Simulation summary

| formula | symmetry | functional | result |
|---|---|---|---|
| Ca₂Pd₂Pt₄P | I4/mmm | DFT (r2SCAN) | electrons per atom (filled shells, Pd 4d) 9.4; band centre from the Fermi level (filled shells, Pd 4d) -3.20 eV; electrons per atom (filled shells, Pt 5d) 9.1; band centre from the Fermi level (filled shells, Pt 5d) -3.48 eV; electrons per atom (filled shells, P 3p) 3.5; band centre from the Fermi level (filled shells, P 3p) -6.20 eV |
| C₁₅H₁₄InNOS | P-1 | r2SCAN+rVV10 | electrons per atom (filled shells, N 2p) 3.5; band centre from the valence band top (filled shells, N 2p) -5.01 eV; electrons per atom (filled shells, H 1s) 0.7; band centre from the valence band top (filled shells, H 1s) -6.01 eV; electrons per atom (filled shells, In 5s) 0.9; band centre from the valence band top (filled shells, In 5s) -4.78 eV |
| Y₈Pt₃Te₄S | R-3m | r2SCAN+rVV10 | electrons per atom (filled shells, Te 5p) 4.6; band centre from the Fermi level (filled shells, Te 5p) -3.67 eV; electrons per atom (filled shells, S 3p) 4.8; band centre from the Fermi level (filled shells, S 3p) -4.88 eV |
| RbScCl₄ | Pbcn | r2SCAN+rVV10 | electrons per atom (filled shells, Rb 4p) 6.0; band centre from the valence band top (filled shells, Rb 4p) -8.15 eV; electrons per atom (filled shells, Sc 3d) 1.5; electrons per atom (filled shells, Cl 3p) 5.5; band centre from the valence band top (filled shells, Cl 3p) -1.15 eV |
| CsPbRhF6 | Imma | DFT (r2SCAN) | electrons per atom (filled shells, Rh 4d) 7.1; band centre from the valence band top (filled shells, Rh 4d) -2.13 eV; electrons per atom (filled shells, F 2p) 5.6; band centre from the valence band top (filled shells, F 2p) -4.19 eV |
| BaSbAs | Amm2 | r2SCAN+rVV10 | electrons per atom (filled shells, As 4s) 1.8; band centre from the Fermi level (filled shells, As 4s) -10.44 eV; electrons per atom (filled shells, As 4p) 4.0; band centre from the Fermi level (filled shells, As 4p) -2.54 eV |
| FeNi₃ | R-3m | DFT (r2SCAN) | electrons per atom (filled shells, Fe 3d) 6.7; band centre from the Fermi level (filled shells, Fe 3d) -2.97 eV; electrons per atom (filled shells, Ni 3d) 8.8; band centre from the Fermi level (filled shells, Ni 3d) -2.33 eV |
| ZrFe₄Ga | F-43m | DFT (r2SCAN) | electrons per atom (filled shells, Ga 4p) 2.6; band centre from the Fermi level (filled shells, Ga 4p) -3.42 eV |
| Sc₂Pd₂Bi | P4/mbm | DFT (r2SCAN) | electrons per atom (filled shells, Sc 3d) 1.8; band centre from the Fermi level (filled shells, Sc 3d) -2.34 eV; electrons per atom (filled shells, Pd 4d) 9.3; band centre from the Fermi level (filled shells, Pd 4d) -3.58 eV; electrons per atom (filled shells, Bi 6s) 1.8; band centre from the Fermi level (filled shells, Bi 6s) -11.40 eV |
| Na3MoO4(IO3) | P-1 | DFT (r2SCAN) | electrons per atom (filled shells, Mo 4d) 3.4; band centre from the valence band top (filled shells, Mo 4d) -3.57 eV; electrons per atom (filled shells, I 5p) 2.3; band centre from the valence band top (filled shells, I 5p) -4.80 eV; electrons per atom (filled shells, O 2p) 4.9; band centre from the valence band top (filled shells, O 2p) -1.88 eV |
| VHSeS | R3m | r2SCAN+rVV10 | electrons per atom (filled shells, S 3p) 4.4; band centre from the valence band top (filled shells, S 3p) -3.05 eV |
| NaPuWO₄(SeO₄) | I-4 | r2SCAN+U | electrons per atom (filled shells, Pu 6d) 1.1; band centre from the valence band top (filled shells, Pu 6d) -5.50 eV; electrons per atom (filled shells, Pu 5f) 5.1; band centre from the valence band top (filled shells, Pu 5f) -0.80 eV; electrons per atom (filled shells, W 5d) 3.1; band centre from the valence band top (filled shells, W 5d) -5.96 eV |
| K₂BaCu(NO₂)₆ | Fmmm | r2SCAN+U | electrons per atom (filled shells, N 2p) 2.5; band centre from the valence band top (filled shells, N 2p) -7.61 eV; electrons per atom (filled shells, O 2p) 4.4; band centre from the valence band top (filled shells, O 2p) -4.62 eV |
| HfZn2Ge | P4/mmm | DFT (r2SCAN) | electrons per atom (filled shells, Ge 4p) 3.3; band centre from the Fermi level (filled shells, Ge 4p) -4.15 eV |
| Ba₉Y₂Si₆O₂₄ | R-3 | DFT (r2SCAN) | electrons per atom (filled shells, O 2p) 5.2; band centre from the valence band top (filled shells, O 2p) -1.88 eV |
| Ra₂FePaO₆ | Fm-3m | r2SCAN+U | electrons per atom (filled shells, O 2p) 5.0; band centre from the valence band top (filled shells, O 2p) -1.98 eV |
| Sr₂InS₄ | P-1 | r2SCAN+rVV10 | electrons per atom (filled shells, In 5s) 0.9; band centre from the valence band top (filled shells, In 5s) -6.66 eV; electrons per atom (filled shells, In 5p) 1.6; electrons per atom (filled shells, S 3p) 5.0; band centre from the valence band top (filled shells, S 3p) -2.14 eV |
| LaAg4In8 | I4/mmm | DFT (r2SCAN) | electrons per atom (filled shells, La 5d) 2.3; band centre from the Fermi level (filled shells, La 5d) -2.22 eV; electrons per atom (filled shells, La 4f) 0.2; band centre from the Fermi level (filled shells, La 4f) -1.03 eV; electrons per atom (filled shells, Ag 4d) 9.8; band centre from the Fermi level (filled shells, Ag 4d) -5.50 eV |
| Zr₅Rh₄Cu | P4/mmm | DFT (r2SCAN) | electrons per atom (filled shells, Zr 4d) 3.0; band centre from the Fermi level (filled shells, Zr 4d) -2.79 eV; electrons per atom (filled shells, Rh 4d) 8.3; band centre from the Fermi level (filled shells, Rh 4d) -3.25 eV; electrons per atom (filled shells, Cu 3d) 9.6; band centre from the Fermi level (filled shells, Cu 3d) -3.30 eV |
| Hf₃NiRu₂GaAl₂ | Amm2 | DFT (r2SCAN) | electrons per atom (filled shells, Hf 5d) 3.0; band centre from the Fermi level (filled shells, Hf 5d) -2.53 eV; electrons per atom (filled shells, Ni 3d) 8.9; band centre from the Fermi level (filled shells, Ni 3d) -2.22 eV; electrons per atom (filled shells, Ru 4d) 7.4; band centre from the Fermi level (filled shells, Ru 4d) -2.51 eV |
| BiAlO₄ | Cmmm | DFT (r2SCAN) | electrons per atom (filled shells, Bi 6s) 1.0; band centre from the valence band top (filled shells, Bi 6s) -9.49 eV; electrons per atom (filled shells, Bi 6p) 1.1; band centre from the valence band top (filled shells, Bi 6p) -4.69 eV; electrons per atom (filled shells, Al 3p) 0.7; band centre from the valence band top (filled shells, Al 3p) -3.83 eV |
| YMgNi₄Sn₂ | R-3m | DFT (r2SCAN) | electrons per atom (filled shells, Y 4d) 2.2; band centre from the Fermi level (filled shells, Y 4d) -2.40 eV; electrons per atom (filled shells, Ni 3d) 9.0; band centre from the Fermi level (filled shells, Ni 3d) -1.78 eV; electrons per atom (filled shells, Sn 5s) 1.4; band centre from the Fermi level (filled shells, Sn 5s) -8.43 eV |
| NaCeTi₂O₆ | Pmn2₁ | r2SCAN+U | electrons per atom (filled shells, O 2p) 4.9; band centre from the valence band top (filled shells, O 2p) -4.16 eV |
| NiPtSb | P21/m | DFT (r2SCAN) | electrons per atom (filled shells, Sb 5p) 3.4; band centre from the Fermi level (filled shells, Sb 5p) -5.10 eV |